crystal	symmetry	case	functional	paramagnetic DMFT band gap [eV]	largest dynamically screened local magnetic moment along a single axis in the paramagnetic phase (DMFT) [μB]	largest DMFT instantaneous local moment m_inst along the spin quantisation axis [μB]
Sc2MoFe3	P6_3/mmc	j: 1.04, double counting: fixed, bands: r2scan, kelvin: 600	r2SCAN+DMFT at 600 K with J = 1.04 eV and a fixed double counting, paramagnetic	0.0	0.96	2.10